Formula & Space group & Case & Theory & Remark & Result \\
\hline
Sr2RhPdH6 & I4/mmm & - & r2SCAN & - & plasma frequency ω$_p$ 4.21 eV; rms electron group velocity at E$_F$ 7.84 ×10⁵ m/s; ρ$_0$ × λ 22.2 ×10⁻¹⁶ Ω m²; minimum plasma frequency 3.08 eV; maximum Drude plasma frequency 4.67 eV; ρλ along the most favorable axis 17.7 ×10⁻¹⁶ Ω m² \\
Ni$_9$O$_{10}$ & P-1, no. 2 & (2 -2 1) surface & r2SCAN+U+rVV10 & - & surface energy γ 1.37 J/m² \\
SrCa2Te3 & Immm & - & r2SCAN+rVV10 and r2SCAN & - & centre of the most intense infrared absorption band 143 cm^-1; infrared intensity I$_{IR}$ of the strongest IR-active phonon 441 km/mol; sum of IR intensities 1387 km/mol; highest polar LO phonon frequency 212 cm^-1 \\
Co3C & Pnma & (031) surface, ending in C over 2 Co & r2SCAN & - & surface energy γ 1.98 J/m² \\
NaBiSeS & R3m & - & r2SCAN+rVV10 & - & m* of holes parallel to the (001) plane 0.90 mₑ; hole effective mass along c 1.9 mₑ \\
BaAu2Se2 & I41/amd & holes & HSE06 + SOC & - & peak thermoelectric power factor per relaxation time at 300 K 12 ×10¹⁰ W/(m K² s); peak thermoelectric power factor per relaxation time at 600 K 29 ×10¹⁰ W/(m K² s); peak thermoelectric power factor per relaxation time at 900 K 42 ×10¹⁰ W/(m K² s) \\
LaSiAs3 & Pna21 & - & r2SCAN & - & elastic tensor component C$_{44}$ 32.7 GPa; elastic tensor component C$_{55}$ 32.0 GPa; elastic tensor component C$_{66}$ 32.3 GPa \\
NiNpMoO6 & P-31c & - & r2SCAN+U & - & absolute value of the nuclear quadrupole coupling constant of molybdenum 7.90 MHz; maximum molybdenum nuclear quadrupole resonance (NQR) frequency 2.37 MHz; principal component of the electric field gradient at the oxygen site -4.47 ×10²¹ V/m²; O quadrupolar asymmetry parameter η$_Q$ 0.62; absolute value of the nuclear quadrupole coupling constant of oxygen 2.77 MHz; maximum oxygen nuclear quadrupole resonance (NQR) frequency 0.780 MHz \\
Pd2CuSb & Immm & - & r2SCAN & - & formation energy per atom -0.29 eV per atom \\
ZnMoTeO$_6$ & P2$_1$2$_1$2, no. 18 & - & r2SCAN & - & hole Fröhlich coupling constant 5.5; Frohlich parameter (electron) 3.3 \\
ScNi$_5$ & Cmmm, no. 65 & - & r2SCAN & - & plasma frequency ω$_p$ 3.83 eV; rms electron group velocity at E$_F$ 3.08 ×10⁵ m/s; ρ$_0$ × λ 12.6 ×10⁻¹⁶ Ω m²; minimum plasma frequency 3.14 eV; maximum Drude plasma frequency 4.18 eV; ρλ along the most favorable axis 10.0 ×10⁻¹⁶ Ω m² \\
MgAu$_8$Ga$_2$ & P-1, no. 2 & neutral antisite gallium on the gold sublattice (site 4 of 4), 33-atom cell, from the pure elements & MS-B86bl & doubtful: it includes the strain energy of another functional's geometry & E$_f$ 0.13 eV \\
Na$_5$TbMo$_4$O$_{16}$ & I4$_1$/a, no. 88 & (2 1 1) surface & r2SCAN & 4f levels left out & surface ionization energy 6.24 eV \\
V$_4$O$_5$ & I4/m, no. 87 & - & r2SCAN+U & - & volume per atom 10.1 Å³/atom \\
LuCu$_6$O$_8$ & Fm-3m, no. 225 & - & r2SCAN & - & Lu 5d electron count per atom (filled states) 1.2; centroid of the occupied Lu 5d PDOS (E$_F$ = 0) -4.72 eV; Lu 4f electron count per atom (filled states) 14; centroid of the occupied Lu 4f PDOS (E$_F$ = 0) -2.52 eV; Cu 3d electron count per atom (filled states) 9.2; centroid of the occupied Cu 3d PDOS (E$_F$ = 0) -3.04 eV \\
V$_3$FeRu & C2/m, no. 12 & - & r2SCAN & - & NN V–Fe separation 2.51 Å; NN V–Ru separation 2.53 Å; first-neighbor distance r(V–V) 2.55 Å \\